{"compound": "monoclinic MoAs2", "space_group": "C2/m", "system": "under 10 GPa pressure", "method": "optPBE-vdW", "density of states within about 0.2 eV of the Fermi energy [states/eV per atom]": 0.346}